Computed values

According to DFT (PBE), CsRbAu2 in R-3m, rhombohedral has a M_tot of 0.00 μB per formula unit.